Calculated properties

Within r2SCAN, calcium orthostannate (Ca2SnO4) (space group Pbam, #55) is found to have a CBM shift per unit temperature at 300 K excluding lattice expansion of -0.23 meV/K, a ZPR_c at fixed lattice constants of -153 meV and a phonon-induced CBM shift at T = 300 K in a fixed cell of -187 meV.
MgRhZn4 (space group Pmma, #51) was studied in r2SCAN, where its E_form equals -0.2 eV atom⁻¹.
Within PBEsol, Mg3Zn2Te5 (space group I-4m2, #119) (under uniaxial strain of +0.75% in the [001] direction) is found to have an energy difference ΔE with respect to the unstrained lattice of 0.162 meV atom⁻¹ and a σ (uniaxial, tension positive) of 0.225 GPa.
Within PBEsol, BaSc2As2 (space group I4/mmm) is found to have an elastic constant C33 of 64.00 GPa, an elastic constant C44 of 23.23 GPa, a direction-averaged Drude plasma frequency of 2.880 eV, a Drude plasma frequency for light polarized in the basal plane of 2.615 eV, a Drude plasma frequency for light polarized along c of 3.348 eV and a direction-averaged ρλ of 17.52 10⁻¹⁶ Ω m².
Within r2SCAN+rVV10, Y2Mg3P4 (space group P3m1, #156) is found to have a total magnetic moment per atom of 0.0 μB/atom.
NaSmP4O12 (space group P21/c, #14) was studied in r2SCAN, where its electron effective mass for density of states calculations equals 0.59 m₀, its electron effective density of states (Nc) at 300 K equals 1.1e+19 cm⁻³, its E_CB2 − E_CB1 equals 0.37 eV, its effective mass of holes equals 8.7 m₀, its mh* (DOS) equals 10 m₀ and its effective density of states for holes at T = 300 K equals 8.4e+20 cm⁻³.
Within r2SCAN+rVV10, a Pca21 PtGeSe(010)/Pa-3 ruthenium diselenide (100) junction is found to have a W_sep of 2.18 J/m², a shortest distance across the interface of 2.49 Å and an interfacial dipole of 0.77 eV.
Within r2SCAN+rVV10, Cs6Au2I2Br (space group C2/m, #12) is found to have a computed band gap including spin-orbit coupling of 0.00 eV.
Ti2InSb3 (space group P-4m2, #115) was studied in r2SCAN, where its mean atomic volume equals 22 Å³ per atom.
Within r2SCAN, BaAl4S7 (space group Pmn21) (at 300 K) is found to have a lattice contribution to the thermal conductivity parallel to a of 0.74 W/(m K), a lattice thermal conductivity along the b axis of 1.2 W/(m K) and a lattice thermal conductivity along the c axis of 1.4 W/(m K).
Within r2SCAN, GeSi3O8 (space group P3221) is found to have an elastic constant C11 of 79.2 GPa, an elastic constant C12 of 16.1 GPa, an elastic constant C13 of 19.5 GPa, an elastic constant C33 of 110 GPa, an elastic constant C44 of 53.3 GPa and an elastic constant C14 of 11.4 GPa.
As on Si's site next to S on C's site in 4H-SiC (space group P63mc) was studied in HSE06, where its Eb for EF at the VBM (energy released on pairing) equals -1.51 eV, its Eb for EF at midgap (energy released on pairing) equals -1.17 eV, its Eb for EF at the CBM (energy released on pairing) equals 1.03 eV and its Eb for neutral pair from neutral constituents (energy released on pairing) equals 1.03 eV.